Computed values

Formula, Space group, Functional, Total spin moment [μB/formula unit]
KNaUSiO₆, "P4₂/m, #84", r²SCAN, 0.00
Cr₅B₃, "I4/mcm, #140", vdW-DF-cx, 0.00